Computed values

- CoPa2ZrS5 (Cmc21): DFT (r2SCAN) magnetic moment 0.00 μB per atom